r2SCAN meta-GGA gives the XPS V 2p signal of cubic VTi7N8 in Fm-3m (reference: vanadium, in space group 229) a core-level binding energy referenced to the Fermi level of 512.84 eV, a core-level shift (CLS) of 0.74 eV, an initial-state BE shift of 0.66 eV and a screening contribution to ΔEB of 0.08 eV. r²SCAN+U predicts that the XPS O 1s signal of perovskite NiLaO3 in R-3c has a core-level binding energy referenced to the Fermi level of 527.83 eV. r2SCAN meta-GGA gives the XPS In 3d signal of monoclinic InSc2Rb2Te6 in C2/m (reference: indium, in space group 139) a core-level binding energy referenced to the Fermi level of 443.72 eV, a core-level shift (CLS) of -0.18 eV, an initial-state BE shift of -0.50 eV and a screening contribution to ΔEB of 0.33 eV. HSE06 hybrid DFT gives the XPS Ge 3d5/2 signal of hexagonal Ti5Ge3 in P63/mcm a core-level binding energy referenced to the Fermi level of 28.23 eV. r2SCAN meta-GGA gives the XPS Au 4f signal of orthorhombic Au2Y7Te2 in Imm2 (reference: gold, in space group 225) a core-level binding energy referenced to the Fermi level of 84.92 eV, a core-level shift (CLS) of 0.92 eV, an initial-state BE shift of 1.08 eV and a screening contribution to ΔEB of -0.16 eV. r2SCAN meta-GGA predicts that the XPS O 1s signal of rutile TaO2 (reference: IrO2, in space group 136) has a core-level binding energy referenced to the Fermi level of 531.18 eV, a core-level shift (CLS) of 1.18 eV, an initial-state BE shift of 0.40 eV and a screening contribution to ΔEB of 0.78 eV.